DFT results

| Compound | Space group | Functional | Result |
|---|---|---|---|
| Rh₂Se₃ | R3̄c, no. 167 | r2SCAN | mean Bader charge (Rh) 0.35 e; mean Bader charge (Se) -0.23 e |
| Li2HgMnBr6 | R3 | HSE06 | computed least direct gap 2.68 eV; computed band gap with spin-orbit coupling 2.66 eV |